Simulation summary

AlBa<sub>2</sub>O<sub>6</sub>Ru (space group Fm-3m) (calculated at 300 K) was studied in r²SCAN, where its κ<sub>L</sub> equals 8.5 W/m-K, its isotope-pure lattice thermal conductivity (LTC) equals 8.6 W/m-K, its polycrystalline lattice thermal conductivity (100 nm grain size) equals 5.2 W/m-K, its phonon thermal diffusivity equals 3.1 mm²/s, its volumetric specific heat at constant volume equals 2.70 MJ/(m³ K) and its anharmonic phonon linewidth as a percentage of phonon frequency (weighted by heat capacity) equals 2.2.

Br<sub>2</sub>Eu (space group P4/n) (calculated at 300 K) was studied in r²SCAN+rVV10, where its κ<sub>L</sub> equals 0.55 W/m-K, its isotope-pure lattice thermal conductivity (LTC) equals 0.55 W/m-K, its polycrystalline lattice thermal conductivity (100 nm grain size) equals 0.50 W/m-K, its phonon thermal diffusivity equals 0.41 mm²/s, its volumetric specific heat at constant volume equals 1.33 MJ/(m³ K) and its anharmonic phonon linewidth as a percentage of phonon frequency (weighted by heat capacity) equals 4.7.

BeLiP (space group P4/nmm) (calculated at 300 K) was studied in r²SCAN, where its κ<sub>L</sub> equals 8.9 W/m-K, its isotope-pure lattice thermal conductivity (LTC) equals 9.1 W/m-K, its polycrystalline lattice thermal conductivity (100 nm grain size) equals 7.1 W/m-K, its phonon thermal diffusivity equals 3.5 mm²/s, its volumetric specific heat at constant volume equals 2.55 MJ/(m³ K) and its anharmonic phonon linewidth as a percentage of phonon frequency (weighted by heat capacity) equals 2.0.

Within r²SCAN+U, FO<sub>3</sub>V<sub>2</sub> (space group Amm2) (calculated at 600 K) is found to have a κ<sub>L</sub> along a of 11 W/m-K, a κ<sub>L</sub> along b of 8.1 W/m-K and a lattice thermal conductivity κ<sub>l</sub> in the c direction of 4.2 W/m-K.

Within r²SCAN+U, Al<sub>3</sub>CoO<sub>6</sub> (space group R3) (calculated at 300 K) is found to have a κ<sub>L</sub> of 36 W/m-K, an isotope-pure lattice thermal conductivity (LTC) of 36 W/m-K, a polycrystalline lattice thermal conductivity (100 nm grain size) of 19 W/m-K, a phonon thermal diffusivity of 12 mm²/s, a volumetric specific heat at constant volume of 3.10 MJ/(m³ K) and an anharmonic phonon linewidth as a percentage of phonon frequency (weighted by heat capacity) of 0.57.

NaAl(CO<sub>3</sub>)(OH)<sub>2</sub> (space group Imma) (calculated at 300 K) was studied in r²SCAN, where its κ<sub>L</sub> along a equals 6.6 W/m-K, its κ<sub>L</sub> along b equals 2.4 W/m-K and its lattice thermal conductivity κ<sub>l</sub> in the c direction equals 1.9 W/m-K.

Within r²SCAN, AuSc3O6 (space group P-1) (at 600 K) is found to have a κ<sub>L</sub> of 3.9 W/m-K, an isotope-pure lattice thermal conductivity (LTC) of 3.9 W/m-K, a polycrystalline lattice thermal conductivity (100 nm grain size) of 3.2 W/m-K, a phonon thermal diffusivity of 1.2 mm²/s, a volumetric specific heat at constant volume of 3.35 MJ/(m³ K) and an anharmonic phonon linewidth as a percentage of phonon frequency (weighted by heat capacity) of 5.3.

Within r²SCAN, BeS (space group P4<sub>2</sub>/mnm) (calculated at 300 K) is found to have a κ<sub>L</sub> of 67 W/m-K, an isotope-pure lattice thermal conductivity (LTC) of 70 W/m-K, a polycrystalline lattice thermal conductivity (100 nm grain size) of 31 W/m-K, a phonon thermal diffusivity of 33 mm²/s, a volumetric specific heat at constant volume of 2.02 MJ/(m³ K) and an anharmonic phonon linewidth as a percentage of phonon frequency (weighted by heat capacity) of 0.45.

Ca<sub>2</sub>OP<sub>2</sub>Sr<sub>2</sub> (space group I4/mmm) (calculated at 600 K) was studied in r²SCAN, where its κ<sub>L</sub> equals 2.1 W/m-K, its isotope-pure lattice thermal conductivity (LTC) equals 2.1 W/m-K, its polycrystalline lattice thermal conductivity (100 nm grain size) equals 1.6 W/m-K, its phonon thermal diffusivity equals 1.2 mm²/s, its volumetric specific heat at constant volume equals 1.72 MJ/(m³ K) and its anharmonic phonon linewidth as a percentage of phonon frequency (weighted by heat capacity) equals 6.4.

Within r²SCAN+rVV10, GaGeSb (space group P-3m1) (at 600 K) (remark: metallic, and in good metals electrons carry most of the heat; the lattice part leaves out scattering by electrons, so may be too high) is found to have a κ<sub>L</sub> along a of 11 W/m-K, a κ<sub>L</sub> along b of 11 W/m-K and a lattice thermal conductivity κ<sub>l</sub> in the c direction of 9.5 W/m-K.

Within r²SCAN+U, Ba<sub>2</sub>MnNbO<sub>6</sub> (space group C2/c) (calculated at 600 K) is found to have a κ<sub>L</sub> along a of 3.3 W/m-K, a κ<sub>L</sub> along b of 2.7 W/m-K and a lattice thermal conductivity κ<sub>l</sub> in the c direction of 3.1 W/m-K.

Within r²SCAN, C (space group Fd-3m) (at 300 K) is found to have a κ<sub>L</sub> of 2300 W/m-K, an isotope-pure lattice thermal conductivity (LTC) of 3300 W/m-K, a polycrystalline lattice thermal conductivity (100 nm grain size) of 310 W/m-K, a phonon thermal diffusivity of 1300 mm²/s, a volumetric specific heat at constant volume of 1.81 MJ/(m³ K) and an anharmonic phonon linewidth as a percentage of phonon frequency (weighted by heat capacity) of 0.026. In the lab, C (Fd-3m) shows a thermal conductivity of 2000 W/(m K) (diamond, 293 K).

Within r²SCAN, Cu2PdO4 (space group P-1) (at 600 K) is found to have a κ<sub>L</sub> of 6.9 W/m-K, an isotope-pure lattice thermal conductivity (LTC) of 6.9 W/m-K, a polycrystalline lattice thermal conductivity (100 nm grain size) of 5.1 W/m-K, a phonon thermal diffusivity of 1.9 mm²/s, a volumetric specific heat at constant volume of 3.69 MJ/(m³ K) and an anharmonic phonon linewidth as a percentage of phonon frequency (weighted by heat capacity) of 3.0.

open-framework Si (Si24) (space group Cmcm) (calculated at 300 K) was studied in r²SCAN, where its κ<sub>L</sub> along a equals 96 W/m-K, its κ<sub>L</sub> along b equals 53 W/m-K and its lattice thermal conductivity κ<sub>l</sub> in the c direction equals 62 W/m-K. In experiments on Si (Fd-3m), the thermal conductivity is 149 W/(m K) (from heat flux at 100 K/cm gradient). In experiments on Si (diamond, Fd-3m), the thermal conductivity is 1.5 W/(cm K).

Se2S (space group C2) (at 300 K) was studied in r²SCAN+rVV10, where its κ<sub>L</sub> along a equals 0.92 W/m-K, its κ<sub>L</sub> along b equals 0.70 W/m-K and its lattice thermal conductivity κ<sub>l</sub> in the c direction equals 3.8 W/m-K.

Within r²SCAN, B<sub>2</sub>Ba<sub>2</sub>MgO<sub>6</sub> (space group R-3m) (calculated at 600 K) is found to have a κ<sub>L</sub> of 1.7 W/m-K, an isotope-pure lattice thermal conductivity (LTC) of 1.7 W/m-K, a polycrystalline lattice thermal conductivity (100 nm grain size) of 1.6 W/m-K, a phonon thermal diffusivity of 0.58 mm²/s, a volumetric specific heat at constant volume of 2.90 MJ/(m³ K) and an anharmonic phonon linewidth as a percentage of phonon frequency (weighted by heat capacity) of 6.1.

Within r²SCAN+U, CoGaInO<sub>4</sub> (space group Imma) (calculated at 600 K) is found to have a κ<sub>L</sub> of 9.8 W/m-K, an isotope-pure lattice thermal conductivity (LTC) of 9.8 W/m-K, a polycrystalline lattice thermal conductivity (100 nm grain size) of 5.5 W/m-K, a phonon thermal diffusivity of 2.9 mm²/s, a volumetric specific heat at constant volume of 3.39 MJ/(m³ K) and an anharmonic phonon linewidth as a percentage of phonon frequency (weighted by heat capacity) of 3.1.

LaO<sub>6</sub>RhTe (space group P-31c) (calculated at 300 K) was studied in r²SCAN, where its κ<sub>L</sub> equals 8.0 W/m-K, its isotope-pure lattice thermal conductivity (LTC) equals 8.0 W/m-K, its polycrystalline lattice thermal conductivity (100 nm grain size) equals 5.7 W/m-K, its phonon thermal diffusivity equals 3.5 mm²/s, its volumetric specific heat at constant volume equals 2.27 MJ/(m³ K) and its anharmonic phonon linewidth as a percentage of phonon frequency (weighted by heat capacity) equals 0.91.

Within r²SCAN+rVV10, ordered W<sub>0.75</sub>Mo<sub>0.25</sub>Se<sub>0.5</sub>S<sub>1.5</sub> (space group P3m1) (calculated at 600 K) is found to have a κ<sub>L</sub> of 41 W/m-K, an isotope-pure lattice thermal conductivity (LTC) of 45 W/m-K, a polycrystalline lattice thermal conductivity (100 nm grain size) of 19 W/m-K, a phonon thermal diffusivity of 19 mm²/s, a volumetric specific heat at constant volume of 2.13 MJ/(m³ K) and an anharmonic phonon linewidth as a percentage of phonon frequency (weighted by heat capacity) of 0.40.

Within r²SCAN+rVV10, Bi<sub>2</sub>F<sub>12</sub>Mg (space group P-1) (calculated at 300 K) is found to have a κ<sub>L</sub> of 1.6 W/m-K, an isotope-pure lattice thermal conductivity (LTC) of 1.6 W/m-K, a polycrystalline lattice thermal conductivity (100 nm grain size) of 1.3 W/m-K, a phonon thermal diffusivity of 0.61 mm²/s, a volumetric specific heat at constant volume of 2.61 MJ/(m³ K) and an anharmonic phonon linewidth as a percentage of phonon frequency (weighted by heat capacity) of 3.7.

Within r²SCAN, xenotime-type LuO<sub>4</sub>P (calculated at 600 K) is found to have a κ<sub>L</sub> of 7.5 W/m-K, an isotope-pure lattice thermal conductivity (LTC) of 7.5 W/m-K, a polycrystalline lattice thermal conductivity (100 nm grain size) of 5.2 W/m-K, a phonon thermal diffusivity of 2.4 mm²/s, a volumetric specific heat at constant volume of 3.13 MJ/(m³ K) and an anharmonic phonon linewidth as a percentage of phonon frequency (weighted by heat capacity) of 2.2.

O<sub>6</sub>Rb<sub>2</sub>TeTi (space group R3) (calculated at 600 K) was studied in r²SCAN, where its κ<sub>L</sub> equals 1.7 W/m-K, its isotope-pure lattice thermal conductivity (LTC) equals 1.7 W/m-K, its polycrystalline lattice thermal conductivity (100 nm grain size) equals 1.5 W/m-K, its phonon thermal diffusivity equals 0.71 mm²/s, its volumetric specific heat at constant volume equals 2.42 MJ/(m³ K) and its anharmonic phonon linewidth as a percentage of phonon frequency (weighted by heat capacity) equals 5.2.

Within r²SCAN+U, Sr2FePtO6 (space group P21/c) (at 300 K) is found to have a κ<sub>L</sub> along a of 2.6 W/m-K, a κ<sub>L</sub> along b of 2.8 W/m-K and a lattice thermal conductivity κ<sub>l</sub> in the c direction of 2.4 W/m-K.

SiSeS (space group Cmmm) (at 300 K) was studied in r²SCAN+rVV10, where its κ<sub>L</sub> equals 7.7 W/m-K, its isotope-pure lattice thermal conductivity (LTC) equals 8.1 W/m-K, its polycrystalline lattice thermal conductivity (100 nm grain size) equals 5.9 W/m-K, its phonon thermal diffusivity equals 5.4 mm²/s, its volumetric specific heat at constant volume equals 1.42 MJ/(m³ K) and its anharmonic phonon linewidth as a percentage of phonon frequency (weighted by heat capacity) equals 1.1.

Within r²SCAN+U, Co<sub>2</sub>O<sub>8</sub>P<sub>2</sub>Sr (space group P-1) (calculated at 600 K) is found to have a κ<sub>L</sub> along a of 1.4 W/m-K, a κ<sub>L</sub> along b of 1.3 W/m-K and a lattice thermal conductivity κ<sub>l</sub> in the c direction of 1.3 W/m-K.

Ru<sub>7</sub>W (space group P-6m2) (calculated at 600 K) was studied in r²SCAN (remark: metallic, and in good metals electrons carry most of the heat; by r2SCAN, their part is 51 W/(m K) at 300 K; the lattice part leaves out scattering by electrons, so may be too high), where its κ<sub>L</sub> along a equals 8.7 W/m-K, its κ<sub>L</sub> along b equals 8.7 W/m-K and its lattice thermal conductivity κ<sub>l</sub> in the c direction equals 11 W/m-K.

AgGaGeS<sub>4</sub> (space group I-4) (calculated at 300 K) was studied in r²SCAN, where its κ<sub>L</sub> equals 2.7 W/m-K, its isotope-pure lattice thermal conductivity (LTC) equals 2.7 W/m-K, its polycrystalline lattice thermal conductivity (100 nm grain size) equals 1.6 W/m-K, its phonon thermal diffusivity equals 1.6 mm²/s, its volumetric specific heat at constant volume equals 1.63 MJ/(m³ K) and its anharmonic phonon linewidth as a percentage of phonon frequency (weighted by heat capacity) equals 2.0. As measured, AgGaGeS4 (Fdd2) has a thermal conductivity of 0.399 W/(m K) (single crystal, 298 K).

As<sub>3</sub>OSr<sub>3</sub>Ta (space group Pnma) (calculated at 300 K) was studied in r²SCAN+rVV10, where its κ<sub>L</sub> along a equals 4.3 W/m-K, its κ<sub>L</sub> along b equals 3.9 W/m-K and its lattice thermal conductivity κ<sub>l</sub> in the c direction equals 2.3 W/m-K.

Within r²SCAN, Zn2GaTaN4 (space group Pmn21) (at 300 K) is found to have a κ<sub>L</sub> along a of 40 W/m-K, a κ<sub>L</sub> along b of 35 W/m-K and a lattice thermal conductivity κ<sub>l</sub> in the c direction of 44 W/m-K.

SnP2O6F2 (space group P-3) (at 300 K) was studied in r²SCAN+rVV10, where its κ<sub>L</sub> along a equals 6.5 W/m-K, its κ<sub>L</sub> along b equals 6.5 W/m-K and its lattice thermal conductivity κ<sub>l</sub> in the c direction equals 1.2 W/m-K.

Within r²SCAN, L10 MnIr (space group P4/mmm) (at 600 K) (remark: metallic, and in good metals electrons carry most of the heat; by PBEsol, their part is 78 W/(m K) at 300 K; the lattice part leaves out scattering by electrons, so may be too high) is found to have a κ<sub>L</sub> of 8.0 W/m-K, an isotope-pure lattice thermal conductivity (LTC) of 8.0 W/m-K, a polycrystalline lattice thermal conductivity (100 nm grain size) of 6.0 W/m-K, a phonon thermal diffusivity of 2.7 mm²/s, a volumetric specific heat at constant volume of 3.00 MJ/(m³ K) and an anharmonic phonon linewidth as a percentage of phonon frequency (weighted by heat capacity) of 1.7.

Ba2B2O5 (space group P21/c) (at 300 K) was studied in r²SCAN, where its κ<sub>L</sub> along a equals 1.9 W/m-K, its κ<sub>L</sub> along b equals 1.5 W/m-K and its lattice thermal conductivity κ<sub>l</sub> in the c direction equals 1.3 W/m-K.